Hf₂O(111) surface (Pnnm, no. 58) was studied in DFT-r2SCAN, where its work function equals 3.77 eV. PuSe₂IBr (P1̄, no. 2) was studied in r2SCAN+rVV10, where its band centre from the valence band top (filled shells, I 5p) equals -1.77 eV, its electrons per atom (filled shells, Br 4p) equals 5.2 and its band centre from the valence band top (filled shells, Br 4p) equals -2.63 eV. AuF2 (Cmce) (+2% uniaxial strain along [001]) was studied in BEEF-vdW (remark: doubtful: it relaxed to a cell whose proportions differ from the given one's by over 8%), where its volume equals 18.2 Å³/atom. Pt₂Ge₃ (Pnma, no. 62) was studied in DFT-r2SCAN, where its bulk modulus equals 134 GPa. CmMnSbO (P4/nmm) was studied in DFT-HSE06, where its computed least direct gap equals 1.33 eV. KAg₃ZrS₄ (P4̄3m, no. 215) was studied in r2SCAN+rVV10, where its distance to the next valence band equals 0.00 eV. Ti6RuSi2 (P-62m) was studied in DFT-r2SCAN, where its log moment slope with log volume equals 11.5 and its hydrostatic bulk modulus equals 143 GPa. Y₃Co₂In (P4/mmm, no. 123) was studied in DFT-r2SCAN, where its quadrupole coupling size (In) equals 170 MHz and its highest NQR line (In) equals 28.4 MHz. Within DFT-PBEsol, YTiB4 (P6/mmm) (on the lattice of YZrB4) is found to have a resistivity at 300 K of 10.4 μΩ cm. Within DFT-HSE06, SnSe3 (P21/m) is found to have a computed band gap of 0.00 eV. Within DFT-HSE06, the (100) surface of pyrite-type MgTe2 (Pa-3) (ending in Te over Mg, from the bulk band edges) is found to have a surface ionization energy of 5.52 eV. Ba₁₂Ga₃AlTe₂O₂₄(010) surface (Cmmm, no. 65) was studied in band alignment in G0W0 (on r2SCAN's bands), where its surface ionisation energy by G0W0 at the most stable face equals 4.36 eV and its surface electron affinity by G0W0 equals 0.05 eV.